When LaCuI (C2/m, no. 12) (orbitals: Cu I La) is calculated with r2SCAN+rVV10, the Cu-s character of the states at the Fermi energy in an isolated layer is 2 %, the Cu d contribution to the monolayer DOS at the Fermi level is 4 %, the I-s character of the states at the Fermi energy in an isolated layer is 0.00 %, the I p-orbital character of the states at E_F in the freestanding monolayer is 4 %, the La-s character of the states at the Fermi energy in an isolated layer is 4 % and the La d contribution to the monolayer DOS at the Fermi level is 65 %.